{"compound": "O6SW", "space_group": "Cmmm", "method": "GGA-PBEsol", "volume [Å³/atom]": 11.9}